Computed values

At the r2SCAN meta-GGA level, Zr5Co4Zn (space group P4/mmm) shows a resistivity times mean free path along worst axis of 104 ×10⁻¹⁶ Ω m².
According to r²SCAN+rVV10, the cobalt chromium selenide CoCrSe$_4$ (space group C2/m) has a magnetisation of 0.25 T and a spin polarisation at Fermi level of 3 %.